DFT results

* NbMo in C2/m: PET-OMAD-S (machine-learned potential) unit cell volume (Z = 6) 196.1 Å³, volume per atom 16.34 Å³
* Y<sub>5</sub>CuPb<sub>3</sub> in P6<sub>3</sub>/mcm: DFT-PBE volume of the conventional unit cell 492.5 Å³, number of atoms in the cell 18
* ReOs<sub>3</sub> in Pm-3m: DFT-r2SCAN volume of the unit cell (4 atoms) 56.84 Å³
* LaCo<sub>2</sub>B<sub>2</sub> in I4/mmm: BEEF-vdW cell volume 133.1 Å³, number of formula units Z 2, volume per atom 13.31 Å³